According to LDA, Ba2SeH2 [P-3m1, #164] (under 8 GPa pressure) has a mean atomic volume of 21.8 Å³ per atom.
At the r2SCAN+rVV10 level, a hexagonal Zr5Ge3(10-10)/orthorhombic antimony selenide (100) stack shows a closest atomic contact across the interface of 2.61 angstrom and an interface dipole barrier of -1.16 eV.
At the r2SCAN and r2SCAN+rVV10 level, the magnesium cadmium selenide MgCd3Se4 [P-43m, #215] (remark: signs depend on the cell's orientation) shows a linear electro-optic coefficient r41 of -3.10 pm/V.
At the r2SCAN+U level, the copper nickel gallium fluoride CuNiGaF6 [P-31c, #163] shows a centroid of the Cu-projected phonon DOS of 101 1/cm, a centroid of the Ni-projected phonon DOS of 229 1/cm, a centroid of the Ga-projected phonon DOS of 249 1/cm and a centroid of the F-projected phonon DOS of 306 1/cm.
At the r2SCAN level, the barium neodymium titanium oxide Ba6Nd2Ti4O17 [P63/mmc, #194] shows a 2p orbital population per O atom (occupied states) of 5.1 and a normalized first moment of the occupied O 2p projected density of states about the VBM of -1.94 eV.
At the r2SCAN level, the zinc gallium chromium sulfide ZnGaCr4S8 [F-43m, #216] shows a d ln μ/d ln V of the magnetic moment μ of 0.92 and a bulk modulus of elasticity of 83.0 GPa.
At the r2SCAN level, Nb3Zn3N [Fd-3m] shows a computed electronic band gap of 0.00 eV.
According to r2SCAN, BaCu2GeS4 [P3121, #152] (under 1 GPa pressure) has an εs of 10.2.
According to r2SCAN+rVV10, chalcopyrite CuAlS2 [I-42d, #122] has an effective isotropic shear modulus μ of 37.8 GPa, an isotropic Young's modulus of 99.8 GPa, an isotropic transverse contraction ratio of 0.318, an elastic constant C11 of 121 GPa, an elastic constant C12 of 73.4 GPa and an elastic constant C13 of 77.1 GPa.
At the r2SCAN level, NaNbAs2O7 [P1, #1] shows a shortest As–O distance of 1.66 angstrom, a shortest Nb–O distance of 1.73 angstrom and a shortest Na–O distance of 2.34 angstrom.
At the r2SCAN level, the Cr-Au compound CrAu8 [I4/mmm, #139] shows a distance between nearest gold atoms of 2.85 angstrom and a shortest Cr–Au distance of 2.87 angstrom.
At the r2SCAN+SOC level, CB electrons in MgAl2GeN4 [I-42m, #121] shows a Seebeck coefficient α for a doping density of 1e+18/cm³ at 600 K of -504 μV K⁻¹, a Seebeck coefficient α for a doping density of 1e+19/cm³ at 600 K of -315 μV K⁻¹, a Seebeck coefficient α for a doping density of 1e+20/cm³ at 600 K of -170 μV K⁻¹ and a Seebeck coefficient α for a doping density of 1e+21/cm³ at 600 K of -61 μV K⁻¹.